CrB-type niobium monoboride, uniaxial strain ε = -0.5% along [010] | DFT-PBEsol | longest center-to-vertex distance in the B coordination polyhedron: 1.878 angstrom | mean ε_trans: 0.096 %